DFT results

With r²SCAN, we obtain for trigonal CsReP2O8 [P-3] a number of electrons in occupied 2p states per O atom of 5.0 and an occupied O 2p band centre relative to the VBM of -4.51 eV.
Calculations on orthorhombic CaNiAsO5H [P212121] with r²SCAN+U yield an E_f of -2.0 eV atom⁻¹.
With r²SCAN, we obtain for tetragonal ZnCdHg2S4 [I-42m] (at 300 K) a lattice contribution to the thermal conductivity of 1.2 W/mK, a lattice contribution to thermal conductivity in the isotopically pure limit of 1.2 W/mK, a lattice thermal conductivity at a grain size of 100 nm of 0.98 W/mK, a lattice thermal diffusivity (D_lat) of 0.75 mm²/s, a CV of 1.60 MJ/(m³ K) and a specific-heat-weighted anharmonic phonon linewidth in percent of frequency of 3.8.
With HSE06, we obtain for orthorhombic SnTb2S5 [Pbam] an a-axis Seebeck coefficient αa (undoped, T = 600 K) of -53 uV/K, an a-axis Seebeck coefficient αa (undoped, T = 900 K) of -158 uV/K, an undoped b-axis Seebeck coefficient at 600 K of -688 uV/K, an undoped b-axis Seebeck coefficient at 900 K of -517 uV/K, an intrinsic c-axis thermopower at 600 K of -670 uV/K and an intrinsic c-axis thermopower at 900 K of -469 uV/K.
Calculations on amorphous Ta0.6Ga0.4O2.1 on GaN with r²SCAN with hybrid band edges (remark: a learned potential made the glass) yield a hole barrier from GaN into Ta0.6Ga0.4O2.1 of 1.552 eV.
Calculations on MgB2(10-11) [P6/mmm]/ZnS(110) [F-43m] with r²SCAN+rVV10 with HSE06 band edges (remark: this method failed a lab check: a barrier's change between two metals on one substrate) yield an electron barrier height of 1.35 eV and a hole barrier height of 2.05 eV.
With r²SCAN, we obtain for La8Zn2Si [C2/m] an ε2^inter(3 eV) of 9.9 and an ε2^inter(5 eV) of 4.4.
Calculations on Y2ZrIr4Ga3 [P-4m2] with r²SCAN yield a density of states at the Fermi level with spin-orbit coupling of 0.47 per eV per atom.
With rVV10, we obtain for vuorelainenite (V2MnO4) a shear modulus of a randomly oriented polycrystal of 31.0 GPa, a polycrystalline Young's modulus E of 87.8 GPa, a Poisson coefficient ν in the isotropic approximation of 0.415, an elastic tensor component C11 of 198 GPa, an elastic tensor component C12 of 158 GPa and an elastic tensor component C13 of 158 GPa.
Calculations on orthorhombic germanium dioxide [Ama2] with r²SCAN yield an electron Fröhlich parameter αe of 1.92, an electron polaron binding energy of 130 meV, an effective mass of the electron polaron of 0.71 m_0, a Frohlich coupling strength for holes of 7.05 and an effective LO phonon energy ħω_LO of 66 meV.
With PBE0, we obtain for a nitrogen-on-oxygen substitution next to a zirconium-on-scandium substitution in cubic scandium oxide (remark: N_O–Zr_Sc(+5) has rearranged away from the named sites; N_O–Zr_Sc(+5) may not be converged) a transition level ε(3+/5+) measured from the VBM of 1.41 eV.
Calculations on a lithium-on-mercury substitution (next to 4 Te) in trigonal ZnHg2STe2 [P3m1] (1 in 8) with vdW-DF-C09 yield a calculated energy separation between the highest filled and lowest empty states of 0.000 eV.